{"formula": "Ca3Ga4Pt2", "sg": "C2/m, monoclinic", "case": "Au replacing Pt, site fraction 1/6", "xc": "DFT (r2SCAN)", "substitution energy [eV]": 0.68}
{"formula": "Hg4Se3Te3Zn2", "sg": "Pm, monoclinic", "case": "S replacing Se (site 1 of 3), site fraction 1/6", "xc": "optB88-vdW", "remark": "doubtful: it includes the strain energy of another functional's geometry", "substitution energy [eV]": -0.25}
{"formula": "ordered Hf0.4Zr0.6C", "sg": "C2/m, monoclinic", "case": "O replacing C (next to 4 Hf and 2 Zr), site fraction 1/15", "xc": "DFT (PBEsol)", "substitution energy [eV]": -4.29}
{"formula": "Ag2S", "sg": "Cmcm", "case": "Cu substituting for Ag (6-fold site), 1 in 16", "xc": "DFT-LDA", "substitution energy [eV]": -0.13}
{"formula": "Ag5Ca6Ir", "sg": "C2/m, monoclinic", "case": "Cd replacing Ag (next to 8 Ca), site fraction 1/15", "xc": "SevenNet-l3i5 (machine-learned potential)", "substitution energy [eV]": 0.04}
{"formula": "Ga3Al3As2Sb4", "sg": "Pmm2", "case": "Si substituting for As, 1 in 8", "xc": "DFT (PBEsol)", "remark": "doubtful", "substitution energy [eV]": 1.14}
{"formula": "C3N6Y2", "sg": "R-3c, rhombohedral", "case": "Ti replacing Y, site fraction 1/8", "xc": "DFT (r2SCAN)", "remark": "doubtful: the run may have ended in a false, metastable or unconverged electronic or spin state", "substitution energy [eV]": 2.94}
{"formula": "trititanium aluminide", "sg": "P63/mmc, hexagonal", "case": "Mo replacing Ti, site fraction 1/18", "xc": "SCAN", "remark": "doubtful: it includes the strain energy of another functional's geometry", "substitution energy [eV]": 0.12}
{"formula": "S8SnTiZr2", "sg": "P2/m, monoclinic", "case": "As replacing S (site 2 of 4), site fraction 1/16", "xc": "HSE06+D3(BJ)", "remark": "doubtful: it includes the strain energy of another functional's geometry", "substitution energy [eV]": 3.24}
{"formula": "rhombohedral Al4C3", "sg": "R-3m", "case": "Ge substituting for C (5-fold site), 1 in 27", "xc": "PET-OMAD-S (machine-learned potential)", "substitution energy [eV]": 3.62}
{"formula": "nickel trialuminide", "sg": "Pmmm, orthorhombic", "case": "Ge replacing Al (next to 10 Al and 2 Ni), site fraction 1/24", "xc": "optB88-vdW", "remark": "doubtful: it includes the strain energy of another functional's geometry", "substitution energy [eV]": 0.65}
{"formula": "ordered TiSnS2.5Se1.5", "sg": "Cm, monoclinic", "case": "P replacing S (site 3 of 4), site fraction 1/10", "xc": "DFT (r2SCAN)", "substitution energy [eV]": 2.17}
{"formula": "In3Rh2Ti3", "sg": "P-62m, hexagonal", "case": "Hf replacing Ti, site fraction 1/9", "xc": "DFT (PBEsol)", "substitution energy [eV]": -0.06}
{"formula": "stibnite antimony sulfide", "sg": "Pnma, orthorhombic", "case": "Se replacing Sb (5-fold site), site fraction 1/16", "xc": "hybrid DFT (HSE06)", "remark": "doubtful: it includes the strain energy of another functional's geometry", "substitution energy [eV]": 2.37}
{"formula": "indium niobate", "sg": "C2/m, monoclinic", "case": "Cd replacing In, site fraction 1/6", "xc": "DFT (PBEsol)", "substitution energy [eV]": 3.06}
{"formula": "Ba3Sr4O7", "sg": "Immm", "case": "Se substituting for O (site 4 of 4), 1 in 14", "xc": "SevenNet-0 (machine-learned potential)", "substitution energy [eV]": 2.27}